Simulation summary

Task: estimate the r2SCAN meta-GGA result for In4AsSb2P [Pm].
Answer: unit cell volume (8 atoms) 248.8 Å³

Q: What does r2SCAN+U give for NaLa<sub>7</sub>Ni<sub>8</sub>O<sub>32</sub> [P-1]?
A: The unit-cell volume (48 atoms) is 625.0 Å³.

Q: What does MACE-MPA-0 (machine-learned potential) give for NiFeZr<sub>4</sub>Sb<sub>2</sub> [Pm]?
A: The unit cell volume (Z = 1) is 157.7 Å³.

Q: What does SevenNet-l3i5 (machine-learned potential) give for AuCuV2Se4 [P-6m2]?
A: The unit cell volume (8 atoms) is 157.8 Å³.

Task: estimate the HSE06+D3 result for Sc2Br4ICl [Cm].
Answer: volume of the unit cell 523.0 Å³ and number of formula units Z 2

Task: estimate the PET-OMat-S (machine-learned potential) result for Mg<sub>5</sub>SnSe<sub>4</sub>Te<sub>2</sub> [P3m1].
Answer: unit cell volume 373.7 Å³, number of formula units Z 1 and volume per atom 31.15 Å³

Task: estimate the SevenNet-0 (machine-learned potential) result for InNiCoSb [Pmma].
Answer: cell volume V 138.7 Å³ and number of formula units Z 2

Task: estimate the r2SCAN meta-GGA result for In3GaN3As [P3m1].
Answer: volume of the unit cell (8 atoms) 137.0 Å³ and volume per atom 17.13 Å³

Task: estimate the r2SCAN meta-GGA result for ScAgGaSn [Pmmm].
Answer: unit cell volume (4 atoms) 77.72 Å³

Task: estimate the r2SCAN meta-GGA result for K<sub>3</sub>SnO<sub>3</sub>NH<sub>2</sub> [P-1].
Answer: cell volume (20 atoms) 322.2 Å³

Q: What does LAK give for rock-salt HfN?
A: The cell volume (Z = 4) is 94.15 Å³ and the volume per atom is 11.77 Å³.

Q: What does r2SCAN+rVV10 give for Ba3Pd4Bi2Sb2 [P-3m1]?
A: The volume of the conventional unit cell (Z = 1) is 323.5 Å³.

Task: estimate the r2SCAN meta-GGA result for hexagonal TmTa2B6 [P6/mmm, #191].
Answer: unit cell volume (Z = 1) 87.21 Å³

Q: What does PET-OMat-S (machine-learned potential) give for Pt<sub>4</sub>IrSc<sub>5</sub> [P4/mmm]?
A: The unit cell volume (10 atoms) is 178.2 Å³.

Q: What does PET-MAD-S 1.6+D3(BJ) (machine-learned potential) give for C<sub>26</sub>H<sub>12</sub>Se<sub>8</sub> [P-1]?
A: The unit cell volume is 1283 Å³ and the number of atoms in the cell is 92.

Task: estimate the r2SCAN+rVV10 result for Bi23MoAs8Te23Se [P1].
Answer: conventional cell volume (Z = 1) 1861 Å³

Task: estimate the r2SCAN+rVV10 result for LaRbSe<sub>4</sub> [P4/nbm].
Answer: unit cell volume (Z = 2) 358.7 Å³

Q: What does rev-vdW-DF2 give for Ga<sub>6</sub>SbBr<sub>6</sub>Cl<sub>5</sub> [C2]?
A: The unit-cell volume (Z = 2) is 1106 Å³.

Q: What does PET-OMat-S (machine-learned potential) give for monoclinic Na2ScSbTe4 [P2/m, #10]?
A: The cell volume V is 248.2 Å³ and the number of atoms in the cell is 8.

Task: estimate the r2SCAN+rVV10 result for In<sub>2</sub>AuNa [Cmcm].
Answer: cell volume V 363.0 Å³, number of formula units Z 4 and volume per atom 22.69 Å³

Task: estimate the PET-OMat-S (machine-learned potential) result for TiLa<sub>2</sub>SrO<sub>6</sub> [R32].
Answer: cell volume V (hexagonal axes, Z = 3) 531.5 Å³

Q: What does DFT (PBEsol) give for GaMg<sub>5</sub>Pt<sub>4</sub> [C2/m]?
A: The unit cell volume (20 atoms) is 357.5 Å³.

Task: estimate the r2SCAN meta-GGA result for Al<sub>5</sub>GaSb<sub>6</sub> [P31m].
Answer: unit cell volume (12 atoms) 352.2 Å³

Q: What does DFT-LDA give for Sn<sub>2</sub>SbCl [R-3m]?
A: The unit-cell volume (hexagonal axes) is 336.1 Å³ and the number of atoms in the cell is 12.

Task: estimate the HISS result for Al<sub>4</sub>AsSe<sub>3</sub> [I4/mmm].
Answer: cell volume V (Z = 2) 306.0 Å³

Task: estimate the r2SCAN meta-GGA result for Zn2VS4 [I-4].
Answer: unit cell volume (Z = 2) 294.7 Å³

Task: estimate the r2SCAN meta-GGA result for Al<sub>5</sub>PtMoNb [Pmm2].
Answer: volume of the conventional unit cell (Z = 1) 122.4 Å³

Q: What does r2SCAN+rVV10 give for tetragonal CdGa2GeSb4 [I-4, #82]?
A: The unit cell volume (Z = 2) is 476.8 Å³.

Task: estimate the DFT (PBE) result for GaIr<sub>4</sub>Zr<sub>2</sub>Sr<sub>2</sub> [C2/m].
Answer: volume of the conventional unit cell 379.1 Å³ and number of formula units Z 2

Q: What does r2SCAN meta-GGA give for Mn<sub>2</sub>Mg<sub>5</sub>Se<sub>3</sub>Te<sub>4</sub> [R3m]?
A: The cell volume V (hexagonal axes) is 1259 Å³ and the number of atoms in the cell is 42.

Task: estimate the r2SCAN meta-GGA result for Bi<sub>2</sub>MgHo<sub>6</sub> [P-62m].
Answer: volume of the conventional unit cell 262.0 Å³ and number of atoms in the cell 9

Task: estimate the DFT (PBEsol) result for Sn<sub>2</sub>AuCu<sub>4</sub>Ag [Pmm2].
Answer: conventional cell volume (8 atoms) 122.9 Å³ and volume per atom 15.36 Å³